Calculated properties

| compound | symmetry | functional | orbital-resolved DOS at E$_{F}$ for Ni 3d (eV⁻¹ per Ni atom) | orbital-resolved DOS at E$_{F}$ for Rh 4d (eV⁻¹ per Rh atom) |
|---|---|---|---|---|
| Mg$_{4}$NiRh | #97 | DFT-r2SCAN | 0.45 | 0.30 |